{"formula": "cubic AlRhZrMg", "sg": "F-43m, cubic", "xc": "r²SCAN", "conduction-band Fröhlich electron–phonon coupling constant": 0.484, "electron polaron stabilization energy [meV]": 14, "electron-polaron mass m_pol [m₀]": 0.92, "Fröhlich α (holes)": 0.516, "E_b (hole polaron) [meV]": 14, "polaron-renormalized hole effective mass [m₀]": 1.2}
{"formula": "wurtzite ZnTe", "case": "free carriers (electrons)", "xc": "HSE06 with spin–orbit coupling", "Seebeck coefficient (1e+18 cm⁻³ doping, 600 K) [uV/K]": -372, "Seebeck coefficient (1e+19 cm⁻³ doping, 600 K) [uV/K]": -211, "Seebeck coefficient (1e+20 cm⁻³ doping, 600 K) [uV/K]": -138}
{"formula": "tetragonal HgAg2Se4", "sg": "I41/a, tetragonal", "xc": "HSE", "lowest ω_opt(Γ) (< 0 if imaginary) [cm^-1]": 10.41}
{"formula": "tetragonal Zn2NbTi", "sg": "P4/mmm, tetragonal", "xc": "r²SCAN", "remark": "without LO-TO splitting", "maximum zone-center phonon frequency (no LO-TO splitting) [cm^-1]": 292}
{"formula": "Ba3SrMg", "sg": "Pm-3m", "xc": "r²SCAN", "DOS at E_F [per eV per atom]": 0.94}
{"formula": "AgZnPO4", "sg": "P21/c", "xc": "r²SCAN", "bulk-to-shear modulus ratio": 3.93, "speed of longitudinal sound waves [km s⁻¹]": 4.52, "transverse acoustic velocity [km s⁻¹]": 1.97, "average sound velocity [km s⁻¹]": 2.23, "characteristic Debye temperature Θ [K]": 275, "κ_min [W/(m·K)]": 0.81}
{"formula": "monoclinic PtRhLa2", "sg": "P21/m, monoclinic", "xc": "r²SCAN", "volume-normalised absorption cross-section of a small spherical particle in water over 400–700 nm [μm²/μm³]": 14, "volume-normalised absorption cross-section of a small spherical particle in water over 700–1350 nm [μm²/μm³]": 5.5}
{"formula": "double perovskite CoCa2TeO6", "xc": "r²SCAN+U", "formation energy [eV per atom]": -2.25}
{"formula": "monoclinic ZnAu4Pd", "sg": "C2/m, monoclinic", "xc": "r²SCAN", "ħω_p [eV]": 7.16, "Fermi-surface rms average of v_F [×10⁵ m/s]": 10.3, "product of resistivity and mean free path [×10⁻¹⁶ Ω m²]": 10.2, "lowest plasma frequency ω_p [eV]": 6.72, "Drude plasma energy (maximum over directions) [eV]": 7.41, "ρλ along the most favorable axis [×10⁻¹⁶ Ω m²]": 9.47}
{"formula": "monoclinic MgSrBaSi2O7", "sg": "P21, monoclinic", "case": "Al-for-Mg substitution, in the growth limit that most favours this defect", "xc": "r²SCAN with HSE06 band edges", "defect formation energy ΔH_D,q (q = +1, E_F = E_V) [eV]": -4.22, "defect formation energy ΔH_D,q (q = -1, E_F = E_V) [eV]": 7.86}
{"formula": "SrCaZn2", "sg": "Amm2", "xc": "r²SCAN", "elastic stiffness constant C11 [GPa]": 54.9, "elastic stiffness constant C12 [GPa]": 25.1, "elastic stiffness constant C13 [GPa]": 23.4, "elastic stiffness constant C22 [GPa]": 35.3, "elastic stiffness constant C23 [GPa]": 25.0, "elastic stiffness constant C33 [GPa]": 33.7}
{"formula": "La3SnO6", "sg": "R-3", "xc": "r²SCAN", "G [GPa]": 38, "Young's modulus [GPa]": 103}
{"formula": "Sc2Zr2SbAs", "sg": "I4mm", "xc": "r²SCAN", "reflectance dip wavelength [nm]": 440, "reflectance at the dip [%]": 37}
{"formula": "monoclinic AlPd8Ge2", "sg": "C2/m, monoclinic", "xc": "r²SCAN", "formation energy [eV per atom]": -0.51}
{"formula": "monoclinic TaF5", "sg": "C2/m, monoclinic", "xc": "HSE", "theoretical smallest direct gap [eV]": 7.83, "theoretical E_gap with SO coupling [eV]": 7.80, "theoretical minimum direct band gap with spin-orbit coupling [eV]": 7.80}
{"formula": "SrZnOS", "sg": "P63mc", "xc": "r²SCAN", "V_zz(S) [×10²¹ V/m²]": -5.51, "EFG asymmetry parameter η at the S site": 0.00, "magnitude of e²qQ/h at the S site [MHz]": 9.25, "highest nuclear quadrupole resonance frequency of sulfur [MHz]": 4.62}
{"formula": "Pt2Bi2O7 pyrochlore", "xc": "HSE06 with spin-orbit coupling", "theoretical band gap [eV]": 1.83}
{"formula": "triclinic ZrMg4N4", "sg": "P-1, triclinic", "case": "S-for-N substitution, Wyckoff position 2i (0.35, 0.34, 0.49), at the chemical potential limit that most favours the defect", "xc": "r²SCAN with HSE06 band edges", "defect formation energy with E_F halfway between the VBM and CBM [eV]": 0.04}
{"formula": "KRuO4", "sg": "I41/a", "xc": "PBEsol+U", "ε(0)": 7.2}
{"formula": "tetragonal Be2SrN2", "sg": "I4/mcm, tetragonal", "xc": "r²SCAN shifted to the HSE06 gap", "long-wavelength refractive index": 2.10, "high-frequency dielectric constant ε_∞": 4.40, "n(589 nm)": 2.17, "long-wavelength refractive-index anisotropy": 0.070, "589 nm birefringence": 0.080, "reciprocal dispersive power": 20}
{"formula": "monoclinic W3Mg4TeO16", "sg": "C2, monoclinic", "xc": "BEEF-vdW", "theoretical band gap [eV]": 3.19}
{"formula": "tetragonal ZnSc4", "sg": "I4/mmm, tetragonal", "xc": "r²SCAN", "bulk modulus B_0 [GPa]": 63}
{"formula": "tetragonal Cu3PdLa2Ge4", "sg": "P-4m2, tetragonal", "case": "neutral antisite Pd on the Cu sublattice (5-fold site), 30 atoms/cell", "xc": "HISS", "density of states N(E) averaged over approximately E_F ± 0.4 eV [states/eV per atom]": 0.339}
{"formula": "orthorhombic SnCoFe2", "sg": "Cmcm, orthorhombic", "case": "(010) face", "xc": "r²SCAN", "surface energy γ [J/m2]": 1.11}